DFT-r2SCAN predicts that LaPdZn3 [Cmcm] has an elastic modulus c44 of 27.7 GPa, an elastic modulus c55 of 45.7 GPa and an elastic modulus c66 of 29.5 GPa.
r²SCAN+SOC gives K3I2Br [Immm] a valence-band spin-splitting energy of 0.00 meV, a spin-splitting parameter α of the valence band of 0.00 eV Å, a magnitude of the conduction-band spin splitting of 0.00 meV and a coefficient α of the linear-in-k spin splitting in the conduction band of 0.00 eV Å.
DFT-r2SCAN predicts that Cs2F6Tc [P-3m1] has an ω_max of 605 cm^-1, a highest zone-center longitudinal optical phonon frequency of 605 cm^-1, an average phonon frequency of 229 cm^-1, a Debye temp. (from avg. phonon frequency) of 439 K, a largest frequency gap in the phonon band structure of 224 cm^-1 and a zero-point vibrational energy of 42.6 meV per atom.
DFT-r2SCAN gives SrCu4In2 [I4/mcm] a colour parameter L* of 78, a color coordinate a* of -4, a yellowness (b*) of 0.00 and a CIELAB chroma of 4.
DFT-HSE06 predicts that Ag3CrTe4 [Ima2] has a magnetization M of 0.3 Bohr magnetons per atom.
DFT-HSE06 predicts that Cl4CsMnRb [P2_1/m] has a theoretical band-gap energy of 5.3 eV.
HSE06+SOC gives n-type conduction in cubic Bi2Pt a maximum power factor per unit relaxation time (PF/τ) at 300 K of 2.1 ×10¹⁰ W/(m K² s), a maximum power factor per unit relaxation time (PF/τ) at 600 K of 7.1 ×10¹⁰ W/(m K² s) and a maximum power factor per unit relaxation time (PF/τ) at 900 K of 12 ×10¹⁰ W/(m K² s).
DFT-r2SCAN predicts that CFe2PY [Cmcm] has a bulk elastic modulus of 136 GPa.
DFT-r2SCAN predicts that Ba3Pd2 [R-3c] has a Ba–Pd nearest-neighbor distance of 3.20 Å.
r²SCAN+SOC gives Cd3Cl8Rb2 [C2/m] a valence-band spin-splitting energy of 0.00 meV, a spin-splitting parameter α of the valence band of 0.00 eV Å, a magnitude of the conduction-band spin splitting of 0.00 meV and a coefficient α of the linear-in-k spin splitting in the conduction band of 0.00 eV Å.
r²SCAN+rVV10 gives RhSiTe [P-3m1] a ρ_calc of 6.97 g/cm^3, an energy relative to the most stable decomposition products of 387 meV per atom, a crystal binding energy relative to isolated atoms of 4.57 eV atom⁻¹ and a density of states at the Fermi energy of 0.55 per eV per atom.
r²SCAN+rVV10 gives Tl3Hg2Cl7 [I4/mmm] an electron effective mass of 0.52 m₀.
DFT-r2SCAN gives Mo2O7Zn [P2_1] an electron Fröhlich parameter αe of 11.1, a hole Fröhlich coupling constant of 7.55 and an effective longitudinal optical phonon frequency of 47 meV.
DFT-PBEsol gives Br2Cl2CuInTl [I4mm] a ρ_calc of 5.785 g/cm^3 and an average distance from each atom to its closest neighbor of 2.656 Å.
r²SCAN with HSE06 band edges predicts that calcium-site lanthanum in petedunnite (CaO6Si2Zn) [C2/c] (under the most favorable growth conditions for the defect) (remark: further charges may be stable) has a formation energy (charge +1, Fermi level at VBM) of -2.87 eV and a formation energy (charge -1, Fermi level at VBM) of 8.34 eV.
DFT-r2SCAN gives FeLa4Zn [C2/c] an average La Bader charge of 0.71 e, an average Fe Bader charge of -1.35 e and an average Zn Bader charge of -1.48 e.
r²SCAN+U predicts that CaLaMnO6Sb [Pc] has a bulk elastic modulus of 147 GPa.
DFT-r2SCAN predicts that C2Hf3V2 [I4/mmm] has a modulus of rigidity of 101 GPa and a modulus of elasticity in tension of 251 GPa.
DFT-HSE06 predicts that CaCu2In [P4/mmm] has a bulk elastic modulus of 52 GPa.
DFT-r2SCAN predicts that Co2Mg6Ni3Rh [Immm] has a minimum optical phonon frequency ω_min at the Γ point (imaginary modes negative) of 83.96 cm^-1.
r²SCAN+rVV10 gives Y2Br2F [C2/m] an electron DOS effective mass of 4.6 m₀, a conduction band effective density of states Nc at 300 K of 2.5e+20 cm^-3, an energy separation to the next conduction band of 0.01 eV, a mh of 2.7 m₀, a density-of-states mass md* for holes of 4.3 m₀ and a NV (300 K) of 2.2e+20 cm^-3.
DFT-r2SCAN predicts that the (101) surface plane of Co2P2Pr [I4/mmm] (P termination above Co) (remark: 4f moments left out) has a magnetization integrated within the sphere around each topmost Co atom of 0.14 μB.
DFT-r2SCAN gives S6Sb3Y [Pmn2_1] a volume per atom of 25 Å3/atom.
DFT-r2SCAN gives TiZnAl [Imma] a Vzz(Ti) of 0.63 ×10²¹ V/m², an EFG asymmetry parameter η at the Ti site of 0.30, a magnitude of e²qQ/h at the Ti site of 3.75 MHz, a maximum titanium nuclear quadrupole resonance (NQR) frequency of 0.796 MHz, a Vzz(Zn) of 1.24 ×10²¹ V/m² and an EFG asymmetry parameter η at the Zn site of 0.54.